KYCu2P2 (space group P63/mmc)
functional: hybrid DFT (HSE06)
formation energy from the elements: -0.85 eV atom⁻¹